First-principles data

[r2SCAN] SrY2RhO6 (P21/c): bulk over shear modulus = 2.15, longitudinal sound speed = 5.89 km/s, transverse sound speed = 3.16 km/s, mean sound speed = 3.53 km/s, Debye temperature = 439 K, minimum lattice thermal conductivity = 1.2 W/(m K)
[r2SCAN] Pr2Ni5B4 (C2/m), (001) surface, ending in half a plane of Ni over Pr: surface energy = 1.43 J/m²
[HSE06] a-Al42.86N14.29O42.86 (at.%), Al self-interstitial (Al_i), mean over sites (remark: this method missed its lab check in oxides; a learned potential made the glass): vertical level above valence band (charge +2 to +3) = 0.54 eV, vertical level below conduction band (charge +2 to +3) = 4.04 eV, vertical level above valence band (charge +1 to +2) = 0.93 eV, vertical level below conduction band (charge +1 to +2) = 3.65 eV
[r²SCAN+rVV10] triclinic Y3CBr5 (P-1): mean Bader charge (Y) = 1.80 e, mean Bader charge (C) = -1.62 e, mean Bader charge (Br) = -0.76 e
[HSE06 + spin-orbit coupling] InP0.625As0.375–indium arsenide heterointerface on a (001) GaP0.0625Sb0.9375 substrate: electron barrier from the first layer into the second = -0.288 eV, hole barrier from the first layer into the second = -0.174 eV, theoretical first layer's gap = 0.764 eV, theoretical second layer's gap = 0.302 eV
[r2SCAN] monoclinic AlGa3PN3 (Pm): volume = 13.0 Å³ per atom
[MACE-MPA-0 (machine-learned potential)] triclinic Cd5S2Se2Te (P1), Cm order with 47% unlike pairs: energy relative to the C2/m order = 0.353 meV/atom
[r²SCAN+rVV10 with HSE06 band edges] CdZnSe2 (P-4m2), Se on Cd's site (remark: further charges may be stable): unpaired electrons (charge +2) = 0.00, unpaired electrons (charge +1) = 1, unpaired electrons (charge 0) = 0.00, unpaired electrons (charge -2) = 0.00
[r2SCAN] rhombohedral ZnPd3Sb8 (R-3): shear modulus = 30.8 GPa, Young's modulus = 82.3 GPa, Poisson ratio = 0.33, density = 7.96 g/cm³, hydrostatic bulk modulus = 82.8 GPa, universal anisotropy index = 0.65
[r2SCAN] orthorhombic Co5Ta (Cmmm): interband ε2 (0.5 eV) = 48, interband ε2 (0.75 eV) = 39, interband ε2 (1 eV) = 46, interband ε2 (1.25 eV) = 40, interband ε2 (1.5 eV) = 37, interband ε2 (2 eV) = 33
[r²SCAN+D3(BJ)] Pt3PdS8 (R-3m), sheet, 1 layer: cleavage energy = 0.37 J/m²
[r²SCAN+rVV10] magnesium silicon arsenide (101) (I-42d) covered by ZrMo2(100) (Fd-3m): shortest distance across = 2.49 Å, interface dipole = -0.33 eV
[r²SCAN + spin-orbit coupling] monoclinic Ag2CO3 (P21/m): valence spin splitting = 0.00 meV, valence spin splitting coefficient α = 0.00 eV Å, conduction spin splitting = 0.00 meV, conduction spin splitting coefficient α = 0.00 eV Å
[DD-RSH-CAM] tetragonal Hf2Ba3O7 (I4/mmm), vacancy on the O sublattice (V_O), site 2b at 0 0 0.5 (remark: further charges may be stable): transition level above valence band (+2/+1) = 4.11 eV, transition level below conduction band (+2/+1) = 2.30 eV, transition level above valence band (+1/0) = 5.17 eV, transition level below conduction band (+1/0) = 1.24 eV
[HSE06] monoclinic Ga2Cu4Pt5Ni (C2/m): formation energy = -0.45 eV per atom
[r2SCAN] Cs2NaIrCl6 (P-3m1): lowest optical phonon at the zone centre (negative if imaginary) = 43.15 cm⁻¹, mean electronic relative permittivity = 2.804, long-wavelength refractive index (mean over directions) = 1.675, birefringence (extraordinary less ordinary index) = -0.038